AuCuRhMn (I-4m2) was studied in DFT (r2SCAN), where its formation energy relative to the convex hull equals 34 meV atom⁻¹, its E_coh equals 4.20 eV/atom, its N(E_F) equals 0.56 per eV per atom, its γ_band equals 5.32 mJ/(mol K²), its density ρ equals 12.17 g/cm^3 and its formation enthalpy with spin-orbit coupling equals -0.220 eV/atom.

RhSrSb2 (Cmcm) was studied in r2SCAN+rVV10, where its formation energy relative to the convex hull equals 44 meV atom⁻¹, its E_coh equals 4.15 eV/atom, its N(E_F) equals 0.50 per eV per atom, its γ_band equals 4.76 mJ/(mol K²), its density ρ equals 7.03 g/cm^3 and its formation enthalpy with spin-orbit coupling equals -0.809 eV/atom.

Ta4YC4 (I4/m) was studied in DFT (r2SCAN), where its formation energy relative to the convex hull equals 0.0 meV atom⁻¹, its E_coh equals 8.06 eV/atom, its N(E_F) equals 0.21 per eV per atom, its γ_band equals 4.50 mJ/(mol K²), its density ρ equals 12.07 g/cm^3 and its formation enthalpy with spin-orbit coupling equals -0.679 eV/atom.

Within DFT (r2SCAN), Ca5Sr6Ba (Immm) is found to have a formation energy relative to the convex hull of 35 meV atom⁻¹, an E_coh of 1.91 eV/atom, a N(E_F) of 1.10 per eV per atom, a γ_band of 31.1 mJ/(mol K²) and a density ρ of 2.32 g/cm^3.

Within DFT (r2SCAN), Ru4ThB4 (I41/acd) is found to have a formation energy relative to the convex hull of 0.0 meV atom⁻¹, an E_coh of 6.79 eV/atom, a N(E_F) of 0.13 per eV per atom, a γ_band of 2.70 mJ/(mol K²), a density ρ of 10.49 g/cm^3 and a formation enthalpy with spin-orbit coupling of -0.583 eV/atom.

SnCuLa2S5 (Cmc21) was studied in DFT (r2SCAN), where its formation energy relative to the convex hull equals 80 meV atom⁻¹, its E_coh equals 4.86 eV/atom, its N(E_F) equals 0.29 per eV per atom, its γ_band equals 6.12 mJ/(mol K²), its density ρ equals 5.21 g/cm^3 and its formation enthalpy with spin-orbit coupling equals -1.547 eV/atom.

Within DFT (r2SCAN), Sn3IrV12 (Pmmm) is found to have a formation energy relative to the convex hull of 40 meV atom⁻¹, an E_coh of 4.77 eV/atom, a N(E_F) of 0.89 per eV per atom, a γ_band of 33.6 mJ/(mol K²), a density ρ of 8.12 g/cm^3 and a formation enthalpy with spin-orbit coupling of -0.214 eV/atom.

Within DFT (r2SCAN), RuWTaTi (P4mm) is found to have a formation energy relative to the convex hull of 99 meV atom⁻¹, an E_coh of 7.10 eV/atom, a N(E_F) of 0.52 per eV per atom, a γ_band of 4.96 mJ/(mol K²), a density ρ of 13.56 g/cm^3 and a formation enthalpy with spin-orbit coupling of -0.372 eV/atom.

Th2PbN2 (I4/mmm) was studied in DFT (r2SCAN), where its formation energy relative to the convex hull equals 0.0 meV atom⁻¹, its E_coh equals 6.41 eV/atom, its N(E_F) equals 0.32 per eV per atom, its γ_band equals 3.80 mJ/(mol K²), its density ρ equals 9.65 g/cm^3 and its formation enthalpy with spin-orbit coupling equals -1.592 eV/atom.

NiCo2Ti3 (P4/mmm) was studied in DFT (r2SCAN), where its formation energy relative to the convex hull equals 31 meV atom⁻¹, its E_coh equals 5.07 eV/atom, its N(E_F) equals 0.93 per eV per atom, its γ_band equals 13.20 mJ/(mol K²) and its density ρ equals 6.64 g/cm^3.

Within DFT (r2SCAN), perovskite NiLiH3 is found to have a formation energy relative to the convex hull of 0.0 meV atom⁻¹, an E_coh of 2.93 eV/atom, a N(E_F) of 0.14 per eV per atom, a γ_band of 1.65 mJ/(mol K²) and a density ρ of 3.43 g/cm^3.

Within DFT (r2SCAN), Ir3YRa4O12 (R-3m) is found to have a formation energy relative to the convex hull of 0.0 meV atom⁻¹, an E_coh of 5.46 eV/atom, a N(E_F) of 0.37 per eV per atom, a γ_band of 17.4 mJ/(mol K²), a density ρ of 9.64 g/cm^3 and a formation enthalpy with spin-orbit coupling of -2.201 eV/atom.